Computed values

r2SCAN run on a-Hf–La–O (31.9 at.% Hf, 1.7 at.% La and 66.4 at.% O) (remark: a learned potential made the glass) finished: ε_s = 18.562
r2SCAN run on monoclinic Ag2PdCr2S6 in C2/m, no. 12, neutral vacancy on the Ag sublattice, Ag-rich limit finished: unrelaxed defect formation energy = 0.91 eV
r2SCAN+rVV10 run on SrMgCl4 in I41/a finished: crystal density = 2.74 g/cm^3, E_compound − E_competing phases = 32 meV per atom, cohesive energy E_c = 4.03 eV/atom
r2SCAN run on hexagonal SrZnGe in P63/mmc, no. 194 finished: unscreened intraband plasma energy = 2.21 eV, lowest unscreened intraband plasma energy over electric-field directions = 1.47 eV, lowest plasmon energy = 11.97 eV, opaque-surface solar absorptance α_sol = 57 %, T_lum (film thickness 10 nm) = 24 %, spectral width of the indefinite-permittivity range = 0.00 eV
r2SCAN run on cuprostibite (Cu2Sb) finished: pressure coefficient dω/dp of the highest optical phonon = 3.3 cm-1/GPa, Gruneisen parameter of the highest phonon mode = 1.73, γ_min for phonon modes with ω ≥ 50 cm-1 = 1.5, bulk modulus = 101 GPa
PET-MAD-S 1.6+D3(BJ) (machine-learned potential) run on t-ZrO2 finished: average κ_L at 300 K = 5.785 W/(m K), in-plane (⊥ c) lattice thermal conductivity at 300 K = 6.596 W/(m K), κ_L along the c axis at 300 K = 4.162 W/(m K), directionally averaged lattice thermal conductivity at 300 K without isotope scattering = 5.809 W/(m K); vs measured: thermal conductivity 3 W/(m K) (tetragonal, ceramic, yttria-stabilised (Y-TZP)), thermal conductivity 2.3 W/(m K) (TZP ceramic), thermal conductivity 3 W/(m K) (tetragonal (Y-TZP), ceramic, yttria-stabilised)
PBEsol run on monoclinic Pb2LaNbO6 in C2/m, no. 12 finished: ΔH_f = -2.33 eV/atom
r2SCAN run on orthorhombic CaAu2Zn5 in Immm, no. 71 finished: ρλ product along the least favorable axis = 14.8 ×10⁻¹⁶ Ω m²
LDA run on monoclinic Sc2InHf2N5 in C2/m, no. 12, neutral interstitial O, 30-atom cell, chemical potentials of the pure elements (remark: doubtful: it includes the strain energy of another functional's geometry) finished: formation energy E_f = -1.46 eV
r2SCAN+SOC run on cubic Ba2AlSbO6 in Fm-3m, no. 225, valence-band holes finished: Seebeck coefficient at 600 K and a carrier concentration of 1e+18 cm⁻³ = 801 μV K⁻¹, Seebeck coefficient at 600 K and a carrier concentration of 1e+19 cm⁻³ = 603 μV K⁻¹, Seebeck coefficient at 600 K and a carrier concentration of 1e+20 cm⁻³ = 405 μV K⁻¹, Seebeck coefficient at 600 K and a carrier concentration of 1e+21 cm⁻³ = 209 μV K⁻¹
r2SCAN+rVV10 run on K3Ce3MnS8 in R-3m finished: volume per atom = 27.5 Å³ per atom
r2SCAN run on tetragonal Y5Pt2Au in I4/mcm, no. 140 finished: net magnetization = 0.10 Bohr magnetons per atom